Simulation summary

When Ti2AlN (space group P6_3/mmc, hexagonal) is calculated with r2SCAN, the cell volume (8 atoms) is 104.5 Å³.
When Zn2MnSbO6 (space group P1) is calculated with r2SCAN+U, the cell volume (10 atoms) is 107.2 Å³.
When ZnGaGeN3 (space group P21) is calculated with HSE06, the cell volume is 272.6 Å³, the number of atoms in the cell is 24 and the volume per atom is 11.36 Å³.
We ran PBEsol on V2Cu (space group P2_1/m, monoclinic) and found that its cell volume (6 atoms) is 74.16 Å³.
We ran SevenNet-l3i5 (machine-learned potential) on CaHf2O5 (space group Cmcm) and found that its cell volume (Z = 4) is 471.0 Å³.
When ZrAs2O6F2 (space group P-3m1, trigonal) is calculated with r2SCAN+D3(BJ), the cell volume is 160.1 Å³ and the number of formula units Z is 1.
We ran r2SCAN+rVV10 on BaAl2Te4 (space group P4/nbm, tetragonal) and found that its cell volume (14 atoms) is 490.6 Å³.
We ran r2SCAN+U on copper(I) vanadate (space group I-42m, tetragonal) and found that its cell volume is 183.7 Å³ and its number of atoms in the cell is 16.
When Co8AlB3 (space group P422) is calculated with PBEsol, the cell volume (12 atoms) is 109.7 Å³.
We ran PBEsol on TiAuF6 (space group Fm-3m, cubic) and found that its cell volume (Z = 4) is 554.3 Å³.
We ran PBE+D3 on cubic cadmium sulphide (space group F-43m, cubic) and found that its cell volume (8 atoms) is 202.5 Å³.
We ran PBEsol on BaTaS3 (space group P6_3/mmc, hexagonal) and found that its cell volume (Z = 2) is 224.2 Å³.
We ran r2SCAN on MoPt2Al4 (space group R-3m, rhombohedral) and found that its cell volume (hexagonal axes) is 327.3 Å³, its number of formula units Z is 3 and its volume per atom is 15.59 Å³.
We ran r2SCAN+D3(BJ) on Bi3SbTe6 (space group Cm, monoclinic) and found that its cell volume (20 atoms) is 689.3 Å³ and its volume per atom is 34.47 Å³.
We ran r2SCAN on TiSnWO7 (space group P-1) and found that its cell volume (20 atoms) is 230.8 Å³.
We ran vdW-DF-C09 on Sr4Bi2O (space group I4/mmm, tetragonal) and found that its cell volume (14 atoms) is 424.7 Å³.